Calculated properties

We ran DFT (r2SCAN) on LiBaIn (I4/mmm) and found that its conventional cell volume (Z = 4) is 403.2 Å³.